* KInSe2 (I4/mcm): PET-OMAD-S (machine-learned potential) cell volume (Z = 4) 442.2 Å³
* SnHf3O8 (C2/m): PBEsol cell volume (Z = 2) 298.7 Å³
* WMoS3Se (P3m1): LDA cell volume 106.0 Å³, number of atoms in the cell 6
* AlGa7PAs7 (Cm): PBE+D4 cell volume (32 atoms) 723.2 Å³
* half-Heusler YNiSb: revTPSS cell volume (12 atoms) 248.1 Å³
* FeCo2Ni (I4/mmm): EAM (force field) cell volume 89.55 Å³, number of atoms in the cell 8
* Th3ScAs4 (Pm-3m): PBEsol cell volume 202.1 Å³, number of atoms in the cell 8
* LuVPO (Pmma): MACE-MPA-0+D3(BJ) (machine-learned potential) cell volume (8 atoms) 132.7 Å³